Ta2AlC MAX phase (space group No. 194) by r2SCAN+SOC => unit-cell volume (8 atoms) 113.8 Å³, volume per atom 14.23 Å³
tetragonal Ba2 Ni1 O3 P1 Sc1 (space group No. 129) by r2SCAN meta-GGA => unit-cell volume (16 atoms) 275.4 Å³
triclinic Br1 Re3 Se2 Te2 (space group No. 2) by PBE+D3(BJ) => unit-cell volume (16 atoms) 397.3 Å³
ScAuAg (space group I4mm) by BEEF-vdW => unit-cell volume (6 atoms) 115.6 Å³, volume per atom 19.26 Å³
Li4(HF2)F3 (space group P-6m2) by DFT (PBE) => unit-cell volume 84.90 Å³, number of atoms in the cell 10
cubic Lu3 Mg1 O1 (space group No. 221) by HSE06 hybrid DFT => unit-cell volume (5 atoms) 105.3 Å³
orthorhombic ordered Ge0.5Sn0.5O2 (space group No. 65) by DFT (PBEsol) => unit-cell volume 129.3 Å³, number of atoms in the cell 12, volume per atom 10.78 Å³
monoclinic Se1 Te7 W4 (space group No. 6) by r2SCAN+D3(BJ) => unit-cell volume 305.5 Å³, number of formula units Z 1